Within r²SCAN+rVV10 with dielectric-dependent hybrid r²SCAN band edges, ZnSnAs2(110) on an InGaAs2(112) [zincblende (110)] substrate, coincidence cell 2 (remark: not checked against measurements) is found to have a valence band lineup (ZnSnAs2 measured from InGaAs2) of 0.03 eV and a conduction band lineup (ZnSnAs2 measured from InGaAs2) of 0.07 eV.
Within r²SCAN, without spin-orbit coupling, over all directions, cubic perovskite strontium metasilicate is found to have an electron effective mass m* of 0.34 mₑ.